InGeTe3 in R-3, carriers: electrons by HSE06 → m_e* (HSE06, lightest direction) 0.12 mₑ, maximum eigenvalue of the electron effective mass tensor at the HSE06 level 0.32 mₑ, assured electron density-of-states effective mass (HSE06) 0.15 mₑ, electron Fermi-surface complexity factor calculated with the HSE06 hybrid functional 1.1, assured Fermi surface complexity factor for electrons from HSE06 1.1, smallest HSE06 direct gap between the first and second conduction bands near the band edge 0.41 eV